Calculated properties

Formula & Space group & Theory & Result \\
\hline
Mg$_4$Ca$_3$ & I4/mmm & DFT (r2SCAN) & resistivity times mean free path along worst axis 16.0 ×10⁻¹⁶ Ω m² \\
fcc copper(111)/orthorhombic gold(III) oxide (110) & - & r2SCAN+rVV10 & shortest distance across 1.89 Å; interface dipole -1.14 eV \\